Within r²SCAN, Na2BaPb (F-43m) is found to have a magnetic moment per formula unit of 0.00 μB.

Within PBEsol, RbBi2F7 (Pmmn) is found to have a magnetic moment per formula unit of 0.00 μB.

Within r²SCAN, Fe3IrCd (P4/nmm) is found to have a magnetic moment of 8.96 μB per formula unit.

Na2(ClO4)F (Pnma) was studied in r²SCAN, where its total magnetic moment equals 0.00 μB/formula unit.

Li2Ca9Sn3O4 (Cmmm) was studied in r2SCAN+rVV10, where its total spin moment equals 0.00 μB per formula unit.

NSOF5 (P-1) was studied in r2SCAN+D4, where its total spin moment per formula unit equals 0.00 μB.

ZnHfF6 (P42/m) was studied in r²SCAN, where its magnetic moment equals 0.00 μB per formula unit.

Na5Co2F12 (P1) was studied in PBE+U (remark: the magnetic order is undecided), where its total magnetic moment equals 1.00 μB/formula unit.

Within r²SCAN, TaTe2 (I4/mmm) (remark: the magnetic order is undecided) is found to have a total magnetization per formula unit of 0.37 μ_B.

Within AM05, NaCrN2 (I-42d) is found to have a net moment of 0.78 μB/formula unit.

Within r2SCAN+rVV10, C8H12Cl4FeN6 (P-1) is found to have a net magnetic moment of 0.00 μB per formula unit.

Within r²SCAN, Cu7Ge3 (C2/m) is found to have a total spin moment of 0.00 μB/formula unit.

V5W2Cr2 (P-1) was studied in r²SCAN, where its M_tot equals 0.00 μB per formula unit.

Within PBE, Ti2Ni2InSb (P-4m2) is found to have a total magnetic moment of 0.00 μB/formula unit.

Within r²SCAN, NiSi5P4 (I-4) is found to have a magnetic moment of 0.00 μB/formula unit.

VFeCoRh (I-4m2) was studied in r²SCAN, where its magnetic moment equals 3.3 μB/formula unit.

Within r²SCAN, CoNiMn2 (P4/mmm) is found to have a magnetic moment of 9.06 μB per formula unit.

Within r2SCAN+D3, BaMn2P2 (I4/mmm) (remark: in its own antiferromagnetic order) is found to have a magnetic moment per formula unit of 0.00 μB.

Within LDA+U, Cu2V2O7 (C2/m) (remark: doubtful; other calculations of this phase find no net moment) is found to have a total spin moment of 2.00 μB/formula unit.

Within r²SCAN, CaFeOTe (P21/m) is found to have a magnetic moment of 0.00 μB/formula unit.

Rb3InSb2 (Ibam) was studied in r²SCAN, where its magnetic moment equals 0.00 μB/formula unit.

Within r2SCAN+U, MnTcI2Br4 (C2) is found to have a net magnetic moment of 0.00 μB/formula unit.

Within r2SCAN+rVV10, BaMg4Te4S (P213) is found to have a M_tot of 0.00 μB per formula unit.

Bi2SiO5 (Cmc21) was studied in r2SCAN+rVV10, where its total spin moment equals 0.00 μB per formula unit.

BaW6N9 (P-62m) was studied in r²SCAN, where its net magnetic moment equals 0.00 μB per formula unit.

Within PBEsol+SOC, MoAg4 (I4/m) (remark: another spin order may be lower) is found to have a net magnetic moment of 2.38 μB/formula unit.

Within PBE+U, Na5MnSbO6 (P-31c) (remark: another spin order may be lower) is found to have a magnetic moment of 5.00 μB per formula unit.

Within r2SCAN+U, Cu4FeTiO6 (Cm) is found to have a total spin moment of 0.00 μB/formula unit.

FeGaB (Pnma) was studied in r²SCAN, where its total magnetic moment equals 0.00 μB per formula unit.

BaFeO2 (P4/mmm) was studied in r2SCAN+U, where its total magnetization per formula unit equals 0.00 μ_B.

Within vdW-DF-cx, Fe4Ir3Ni (I4/mmm) (remark: not the ground state) is found to have a magnetic moment of 9.15 μB/formula unit.

Within r2SCAN+rVV10, Pr2Sn2O7 (Fd-3m) (remark: 4f moments left out) is found to have a net magnetic moment of 0.00 μB per formula unit.